First-principles data

[SevenNet-0 (machine-learned potential)] Ag2ClBr in R-3m: unit-cell volume (hexagonal axes) = 284.6 Å³, number of formula units Z = 3
[TM] TiRu2In in Fm-3m: unit-cell volume = 245.7 Å³, number of atoms in the cell = 16
[r2SCAN] BeCu2GeO4 in I-4: unit-cell volume (16 atoms) = 163.2 Å³
[r2SCAN] Cu6PtO8 in C2/m: unit-cell volume (60 atoms) = 711.6 Å³
[r2SCAN] Cs3RbPd2Se4 in Cm: unit-cell volume = 639.7 Å³, number of formula units Z = 2, volume per atom = 31.99 Å³
[PET-OMAD-S (machine-learned potential)] Y4AuAsSe2 in P2/m: unit-cell volume (8 atoms) = 190.0 Å³, volume per atom = 23.75 Å³
[r²SCAN+rVV10] K2ZnSiS4 in C2: unit-cell volume = 402.7 Å³, number of atoms in the cell = 16
[N12] CdZn2In2O6 in R3m: unit-cell volume (hexagonal axes, Z = 3) = 441.4 Å³, volume per atom = 13.38 Å³
[MACE-MPA-0 (machine-learned potential)] Sr2CaS3 in P-3m1: unit-cell volume = 157.8 Å³, number of formula units Z = 1, volume per atom = 26.30 Å³
[PBE] Pb6SSe5 in C2/m: unit-cell volume (24 atoms) = 709.2 Å³
[PBEsol+D3] Sr2GeO2S2 in C2/m: unit-cell volume (Z = 2) = 251.8 Å³
[HSE06] SrGa4O7 in C2/c: unit-cell volume (Z = 4) = 686.9 Å³
[PBEsol+D3(BJ)] InB2P2Sb in P3m1: unit-cell volume (Z = 1) = 103.9 Å³
[r2SCAN] Ti6Mo2Mn11 in P-6m2: unit-cell volume (Z = 1) = 269.6 Å³
[PBE] ordered Na0.5Li0.5IrO2 in P2/m: unit-cell volume (8 atoms) = 87.25 Å³, volume per atom = 10.91 Å³
[vdW-DF3-opt1] ordered YTiSi0.75Ge0.25 in I4mm: unit-cell volume = 482.6 Å³, number of atoms in the cell = 24, volume per atom = 20.11 Å³